formula  space group  case  method  electronic specific-heat coefficient γ [mJ/(mol K²)]
Ti₂Ta₂Zn intermetallic  Fmmm  -  PBEsol+DMFT  17.460
D0a MoNi₃  -  -  PBEsol+DMFT  10.160
CrN (chromium nitride)  P-6m2  on the lattice of MoN  PBEsol+DMFT  11.602
TiGa intermetallic  Cmcm  -  PBEsol+DMFT  4.166
Lu₂RuP (lutetium ruthenium phosphide)  Amm2  on the lattice of La2RuP  PBEsol+DMFT  5.588
MoMn₂Al intermetallic  P4/mmm  -  PBEsol+DMFT  15.452
Ta3TiMn8Ga4  Pm-3m  on the lattice of Ta3TiMn8Al4  PBEsol+DMFT  151.60
TiCo2In  Fm-3m  -  PBEsol+DMFT  28.672